DFT results

Within DFT (r2SCAN), amorphous Be0.6Ta0.4O1.6 on GaN (remark: a learned potential made the glass) is found to have an insulator density of 5.38 g/cm³ and an insulator's optical permittivity of 3.35.
a 4H-SiC channel with an a-Mg0.7Sc0.3O1.15 dielectric was studied in DFT (r2SCAN) (remark: a learned potential made the glass), where its insulator density equals 3.198 g/cm³ and its insulator's optical permittivity equals 3.325.